HfZn₂O₄ (space group Imma) by DFT-r2SCAN → cell volume V (Z = 4) 328.5 Å³
WMoTe4 (space group Pmmn) by rVV10 → cell volume V 319.4 Å³, number of formula units Z 2, volume per atom 26.62 Å³
Ba2MnZn2As2O2 (space group I4/mmm) by DFT-r2SCAN → unit cell volume (Z = 2) 347.9 Å³
Sn₂Ru₃Si (space group Cmmm) by DFT-PBEsol → unit cell volume 180.8 Å³, number of atoms in the cell 12
HfLa₂O₄Cl₂ (space group I4/mmm) by DFT-HSE06 → unit cell volume 315.2 Å³, number of formula units Z 2
Pd3As2 (space group Ibam) by DFT-PBEsol → unit cell volume 325.1 Å³, number of formula units Z 4
Cs4GaBr5 (space group I4) by DFT-r2SCAN → unit cell volume (20 atoms) 910.1 Å³, volume per atom 45.51 Å³
modified-fluorite RuO₂ by MACE-MPA-0 (machine-learned potential) → volume of the conventional unit cell (Z = 4) 120.3 Å³
ZnMg₂P₂ (space group P3m1) by PET-MAD-S 1.6 (machine-learned potential) → volume of the unit cell 91.51 Å³, number of formula units Z 1, volume per atom 18.30 Å³
Ge2TeS (space group P4/mmm) by RPBE → unit-cell volume 98.34 Å³, number of atoms in the cell 4
OsFeCd₂O₆ (space group P2₁/c) by r2SCAN+U → cell volume V (20 atoms) 224.8 Å³
Zn2NiH4 (space group Cmmm) by DFT-r2SCAN → volume of the conventional unit cell 223.7 Å³, number of formula units Z 4
In₂LiSbTe₂ (space group I-4m2) by r2SCAN+rVV10 → cell volume V 399.1 Å³, number of atoms in the cell 12
WTaS₃Se (space group P3m1) by rVV10 → volume of the conventional unit cell 120.2 Å³, number of formula units Z 1
WO2I2 (space group I4/mmm) by vdW-DF-cx → cell volume 243.3 Å³, number of atoms in the cell 10
BiRbTe₂ (space group P6₃/mmc) by PET-OMat-S (machine-learned potential) → unit-cell volume 319.8 Å³, number of atoms in the cell 8
GaAl3As4 (space group R3m) by OFR2 → volume of the conventional unit cell (hexagonal axes) 543.6 Å³, number of formula units Z 3, volume per atom 22.65 Å³
monoclinic CrBiO₃ by r2SCAN+U → cell volume 476.4 Å³, number of atoms in the cell 40, volume per atom 11.91 Å³
VGaO₄ (space group Cmcm) by PET-OMat-S+D3(BJ) (machine-learned potential) → cell volume V (24 atoms) 283.8 Å³
Th3Pt5 (space group P-62m) by DFT-r2SCAN → volume of the conventional unit cell 176.2 Å³, number of atoms in the cell 8, volume per atom 22.03 Å³
Ga₂PtCoTe₆ (space group C2/m) by r2SCAN+rVV10 → conventional cell volume 1063 Å³, number of atoms in the cell 40
GeSi₄Se₆ (space group F-43m) by DFT-r2SCAN → conventional cell volume 1212 Å³, number of atoms in the cell 44, volume per atom 27.54 Å³
Na3AsS4 (space group Pmn21) by DFT-r2SCAN → unit-cell volume (Z = 2) 429.7 Å³
SiAsCl (space group R3m) by r2SCAN+rVV10 → cell volume V (hexagonal axes, Z = 3) 221.4 Å³
Li2AgCl3 (space group Immm) by DFT-PBEsol → unit cell volume 215.1 Å³, number of formula units Z 2, volume per atom 17.93 Å³
Ti₂BiNaO₆ (space group R-3) by r2SCAN+rVV10 → volume of the unit cell (hexagonal axes) 792.0 Å³, number of atoms in the cell 60
rock-salt BaSe (space group Fm-3m) by DFT-r2SCAN → unit cell volume (8 atoms) 293.4 Å³, volume per atom 36.68 Å³
Sr2PI (space group R-3m) by DFT-r2SCAN → conventional cell volume (hexagonal axes) 417.7 Å³, number of formula units Z 3, volume per atom 34.81 Å³
Co₂Mn (space group Fmmm) by PET-OMat-S (machine-learned potential) → cell volume V 135.2 Å³, number of formula units Z 4
SnSiO₄ (space group Pnc2) by rigid-ion Morse (force field) (remark: doubtful: it relaxed to a cell whose proportions differ from the given one's by over 8%) → volume of the unit cell 126.3 Å³, number of atoms in the cell 12
α-As by DFT-PBE → cell volume V (hexagonal axes, 6 atoms) 135.5 Å³
Ni₂Sc₆N (space group P2₁/c) by DFT-r2SCAN → conventional cell volume (Z = 2) 323.3 Å³